Computed values

formula	space group	theory	result
BaSrOI2	Ima2, No. 46	r²SCAN+rVV10	cell volume (20 atoms) 667.2 Å³
ErCr4Al8	I4/mmm, No. 139	DFT (r2SCAN)	cell volume (26 atoms) 418.1 Å³; volume per atom 16.08 Å³
antifluorite Mg2Sn	Fm-3m	WC	cell volume 309.7 Å³; number of formula units Z 4; volume per atom 25.81 Å³
layered lithium nickel oxide	R-3m, No. 166	DFT (PBEsol)	cell volume (hexagonal axes, 12 atoms) 99.33 Å³
BaScHg2Al2	P-3m1	SevenNet-l3i5 (machine-learned potential)	cell volume 155.6 Å³; number of atoms in the cell 6
LaNi4Cu	P-6m2, No. 187	DFT (r2SCAN)	cell volume (6 atoms) 85.26 Å³
MoB	I41/amd	DFT (r2SCAN)	cell volume (Z = 8) 164.7 Å³; volume per atom 10.29 Å³
Y2PtGe	P21/m, No. 11	DFT (PBEsol)	cell volume (Z = 2) 177.3 Å³; volume per atom 22.16 Å³
Lu2NSeF	C2/m, No. 12	DFT (r2SCAN)	cell volume (Z = 4) 347.2 Å³
TiSnPtS6	R3, No. 146	rVV10	cell volume (hexagonal axes, 27 atoms) 576.8 Å³
Ta3O5F4	C2/m, No. 12	DFT (r2SCAN)	cell volume 739.2 Å³; number of atoms in the cell 48
NbW	R-3m	DFT (PBEsol)	cell volume (hexagonal axes, Z = 3) 101.5 Å³; volume per atom 16.92 Å³
Sr2VSnS6	P-3m1, No. 164	MACE-MPA-0 (machine-learned potential)	cell volume 245.3 Å³; number of formula units Z 1
BaAcScZrO6	P1	DFT (r2SCAN)	cell volume 143.5 Å³; number of atoms in the cell 10
rock-salt ytterbium telluride	-	OFR2	cell volume 235.6 Å³; number of formula units Z 4
Al2PSb	P-4m2, No. 115	DFT (PBE)	cell volume 100.6 Å³; number of formula units Z 1; volume per atom 25.14 Å³
HfZr2Ag	P4/mmm, No. 123	DFT (r2SCAN)	cell volume 85.46 Å³; number of formula units Z 1
BaRu2Sb2	I4/mmm, No. 139	DFT (r2SCAN)	cell volume (Z = 2) 246.4 Å³; volume per atom 24.64 Å³
TlHo3Te2	Immm, No. 71	r²SCAN+rVV10	cell volume (12 atoms) 341.8 Å³
Al2Ga2NAs3	Pmm2	hybrid DFT (HSE06)	cell volume 153.5 Å³; number of atoms in the cell 8
Fe3O5	C2/c	r²SCAN+U	cell volume (Z = 4) 330.6 Å³; volume per atom 10.33 Å³
NbAs2	C2/m	DFT (PBEsol)	cell volume 212.4 Å³; number of formula units Z 4; volume per atom 17.70 Å³
In6LuScO2	Fm-3m, No. 225	rMS-RPBEl	cell volume 866.5 Å³; number of atoms in the cell 40
V5Si3 (pentavanadium trisilicide)	I4/mcm, No. 140	LAK	cell volume 425.0 Å³; number of atoms in the cell 32
InVSe4	Pmn21, No. 31	PBE+D3(BJ)	cell volume 264.2 Å³; number of formula units Z 2
YCu2Al3	P6/mmm, No. 191	r²SCAN+SOC	cell volume 98.53 Å³; number of atoms in the cell 6
Li2MgFeSi5O13	P-1	DFT (r2SCAN)	cell volume (Z = 2) 495.0 Å³
Ir2ZnB2	I4/mmm, No. 139	DFT (r2SCAN)	cell volume (10 atoms) 111.0 Å³
AlGa3PAs2Sb	P1, No. 1	GFN1-xTB (tight binding)	cell volume 192.7 Å³; number of formula units Z 1
AlN (aluminum nitride)	Fm-3m, No. 225	SevenNet-0 (machine-learned potential)	cell volume 67.11 Å³; number of formula units Z 4
Fe4AlGeO8	P21	DFT (r2SCAN)	cell volume (56 atoms) 575.7 Å³
PuBr2Cl2	Cmmm	r²SCAN+D4	cell volume (Z = 2) 321.7 Å³; volume per atom 32.17 Å³